We ran r2SCAN on LiRu3Al4 intermetallic in Pmmm and found that its unit cell volume is 107.4 Å³ and its number of formula units Z is 1. We ran PBEsol on Co5PtCu in I4mm and found that its unit cell volume (14 atoms) is 158.8 Å³ and its volume per atom is 11.34 Å³. When GeSi3O8 in P3m1 is calculated with MACE-MPA-0 (machine-learned potential), the conventional cell volume is 218.8 Å³, the number of formula units Z is 1 and the volume per atom is 18.23 Å³. When ScInO3 in R32 is calculated with TPSS, the cell volume (hexagonal axes) is 375.1 Å³ and the number of atoms in the cell is 30.